Computed values

Crystal; Symmetry; Method; Real permittivity ε′ at 633 nm; Imaginary part of the relative permittivity at 633 nm
tetragonal HfMgPd; P4/nmm; DFT-r2SCAN; 2.8; 21
orthorhombic GaGe2Rh; Cmcm; DFT-r2SCAN; 8.7; 27
CaPt2Si4; Pnma; DFT-r2SCAN; 12; 20
monoclinic Ga7La3Pd4; C2/m; DFT-r2SCAN; -10; 23
orthorhombic GaPtScY; Amm2; DFT-r2SCAN; -5.3; 18
HfNiCuIn; F-43m; DFT-r2SCAN; -1.2; 14
CsCl-type CuZr; -; DFT-r2SCAN; -2.6; 13
cubic AgMg2Pt; Fm-3m; DFT-r2SCAN; -13; 6.4
monoclinic HfN4Ti5; C2/m; DFT-r2SCAN; -2.6; 19
orthorhombic Au2CaSb; Pmmm; DFT-r2SCAN; 1.7; 17
triclinic AgAl6; P-1; DFT-r2SCAN; -32; 34
orthorhombic GeTi; Pnma; DFT-r2SCAN; 0.54; 19
Sc2Ni2Si; Immm; DFT-r2SCAN; -0.90; 17
LaCoRuP2; I-4m2; DFT-r2SCAN; 3.5; 16
trigonal Al6Mg2Pd; P-3m1; DFT-r2SCAN; -17; 30
orthorhombic Dy2Tl; Pmmn; DFT-r2SCAN; -0.08; 18
tetragonal Bi3CaPd12; P4/mmm; DFT-r2SCAN; -3.4; 35
orthorhombic B2NbNi2; Cmc2_1; DFT-r2SCAN; 0.12; 23
cubic Au4Sn12Sr; Im-3; DFT-r2SCAN; -12; 34
Zr2NiPdAg2In2; P-4m2; DFT-r2SCAN; 3.6; 13
monoclinic Fe2O4Yb; C2/m; r²SCAN+U; 4.1; 1.2
orthorhombic Ca2GePt; Amm2; DFT-r2SCAN; 2.3; 13
YbCdSn; P-62m; DFT-r2SCAN; 9.4; 33
ZrTiFe2; Fm-3m; DFT-r2SCAN; 3.3; 19